First-principles data

Q: What does r²SCAN give for Mg2 Mo1 N4 Sr1 (Pmn2_1, orthorhombic)?
A: The C11 is 189 GPa, the C12 is 110 GPa, the C13 is 92.4 GPa, the C22 is 126 GPa, the C23 is 53.0 GPa and the C33 is 175 GPa.

Q: What does HSE06 give for the (In_Zn + Si_Zn) complex in O1 Zn1?
A: The E_bind for Fermi energy at the valence band edge (positive if bound) is -0.94 eV, the E_bind for Fermi energy at mid-gap (positive if bound) is -0.94 eV, the E_bind for Fermi energy at the conduction band edge (positive if bound) is -0.94 eV and the E_bind for neutral pair from neutral constituents (positive if bound) is -0.94 eV.

Task: estimate the HSE06 result for Hg1 Sc2 Se1 Te3 (P1, triclinic).
Answer: calculated electronic band gap 1.7 eV

Q: What does r2SCAN+rVV10 give for Ba1 P2 Sn1 (C2/c, monoclinic)?
A: The phosphorus 3p band centre (filled states only, valence band top at zero) is -1.88 eV.